Computed values

Formula & Symmetry & Theory & Result \\
\hline
Rb$_{2}$LiLuBr$_{6}$ & Fm$\bar{3}$m, cubic & r2SCAN+rVV10 & elastic tensor component C$_{11}$ 39.9 GPa; elastic tensor component C$_{12}$ 14.9 GPa; elastic tensor component C$_{44}$ 13.3 GPa \\
BaAu$_{2}$As$_{4}$ & Fddd, orthorhombic & r2SCAN+rVV10 & elastic tensor component C$_{11}$ 91.2 GPa; elastic tensor component C$_{12}$ 60.2 GPa; elastic tensor component C$_{13}$ 35.1 GPa; elastic tensor component C$_{22}$ 64.6 GPa; elastic tensor component C$_{23}$ 19.1 GPa; elastic tensor component C$_{33}$ 62.4 GPa \\
CaScF5 & C2/c & DFT (r2SCAN) & elastic tensor component C$_{11}$ 180 GPa; elastic tensor component C$_{12}$ 15.6 GPa; elastic tensor component C$_{13}$ 56.6 GPa; elastic tensor component C$_{22}$ 139 GPa; elastic tensor component C$_{23}$ 46.0 GPa; elastic tensor component C$_{33}$ 116 GPa \\
AgSiF5 & C2/c & DFT (r2SCAN) & elastic tensor component C$_{46}$ 1.8 GPa \\